Calculated properties

According to DFT (r2SCAN), L12 Ag3In (+5.4% shear strain between [110] and [001]) has a lowest zone-centre optic mode frequency (negative when imaginary) of 84.13 1/cm.
According to WC, tetragonal Mg3Y2Hf (P4/mmm) has a lowest zone-centre optic mode frequency (negative when imaginary) of 78.55 1/cm.
At the DFT (PBEsol) level, trigonal SrAg2Se2 (P-3m1) shows a lowest zone-centre optic mode frequency (negative when imaginary) of 49.67 1/cm.
According to DFT (PBEsol), HfNb2N (P4/nmm) has a lowest zone-centre optic mode frequency (negative when imaginary) of 71.15 1/cm.
According to PET-OMat-S (machine-learned potential), BeCd3Te3S (Cm) has a lowest zone-centre optic mode frequency (negative when imaginary) of 44.54 1/cm.
At the DFT (r2SCAN) level, trigonal Au2TiF6 (P-31m) (on the lattice of Ag2TiF6) shows a lowest zone-centre optic mode frequency (negative when imaginary) of -58.10 1/cm.
According to DFT (PBEsol), trigonal Ag2AsGaO4 (P-3m1) (on the lattice of Ag2InGaO4) has a lowest zone-centre optic mode frequency (negative when imaginary) of -125.5 1/cm.
At the DFT (PBEsol) level, rhombohedral Ca2PtRh3 (R-3m) shows a lowest zone-centre optic mode frequency (negative when imaginary) of 90.57 1/cm, a basal-plane resistivity due to electron-phonon scattering at 300 K of 28.40 μΩ cm, a phonon-limited electrical resistivity ρc at 300 K of 21.16 μΩ cm, an electron-phonon interaction constant lambda of 0.484 and an electronic mean free path ℓ at 300 K of 6.484 nm.